Crystal & Symmetry & Theory & Result \\
\hline
Mg2SrO3 & Immm & PBE0 & volume of the unit cell (12 atoms) 146.2 Å³ \\
Sn2CdPb2S5 & R-3m & DFT-LDA & volume of the unit cell (hexagonal axes, Z = 3) 699.0 Å³ \\
Ta2LuYO8 & C2 & DFT (PBEsol) & volume of the unit cell 286.2 Å³; number of formula units Z 2; volume per atom 11.92 Å³ \\
LaSn2Pb & P4/mmm & WC & volume of the unit cell (Z = 1) 111.4 Å³ \\
NbLu2NaO6 & R3 & BLYP & volume of the unit cell (hexagonal axes) 421.1 Å³; number of atoms in the cell 30; volume per atom 14.04 Å³ \\
TiRu4Al3 & P4/mmm & MACE-MPA-0 (machine-learned potential) & volume of the unit cell 111.1 Å³; number of atoms in the cell 8 \\
GaPHI & P3m1 & HSE06+D3 & volume of the unit cell 88.20 Å³; number of atoms in the cell 4 \\
Zr6AuSn & Pm-3 & r²SCAN+D3(BJ)+SOC & volume of the unit cell 168.8 Å³; number of formula units Z 1; volume per atom 21.10 Å³ \\
TaAsO5 & P4/nmm & DFT (PBEsol) & volume of the unit cell 178.8 Å³; number of formula units Z 2 \\
ordered Cd0.2Mg0.4Zn0.4S0.2Te0.8 & Cm & HSE12 & volume of the unit cell (20 atoms) 595.6 Å³; volume per atom 29.78 Å³ \\
AlICl6 & C2 & rev-vdW-DF2 & volume of the unit cell (16 atoms) 503.2 Å³ \\
PtFeO4 & P21/m & r2SCAN meta-GGA & volume of the unit cell 125.6 Å³; number of formula units Z 2 \\
ordered W0.5Mo0.5SSe & Cm & r²SCAN+D3(BJ) & volume of the unit cell (24 atoms) 461.7 Å³; volume per atom 19.24 Å³ \\
GaCa2As & Cmcm & r2SCAN meta-GGA & volume of the unit cell 441.9 Å³; number of formula units Z 4 \\
TiWS2Se2 & P-6m2 & DFT-LDA & volume of the unit cell 112.2 Å³; number of formula units Z 1 \\
Ga2Y2Ge2N & I4/mmm & PET-OMAD-S (machine-learned potential) & volume of the unit cell (14 atoms) 254.3 Å³ \\
GeSnSSe & R3m & r2SCAN meta-GGA & volume of the unit cell (hexagonal axes) 293.5 Å³; number of formula units Z 3 \\
Pd12Re & Im-3 & DFT (PBEsol) & volume of the unit cell (26 atoms) 391.9 Å³ \\
C4H6O2S2 & P-1 & r²SCAN+D3(BJ) & volume of the unit cell 292.7 Å³; number of atoms in the cell 28 \\
CuPt2AgAl4 & Pmmm & r2SCAN meta-GGA & volume of the unit cell (8 atoms) 115.7 Å³ \\
Cd2SeTe & P3m1 & Stillinger-Weber (force field) & volume of the unit cell 368.8 Å³; number of formula units Z 3 \\
NiRh4ZnGa2 & P4/mmm & r2SCAN meta-GGA & volume of the unit cell (8 atoms) 105.3 Å³ \\
chalcopyrite CuInSe2 & I-42d & DFT (PBEsol) & volume of the unit cell 385.1 Å³; number of formula units Z 4 \\
Ni4PdCoPt2Si4 & Amm2 & DFT (PBEsol) & volume of the unit cell 290.6 Å³; number of atoms in the cell 24 \\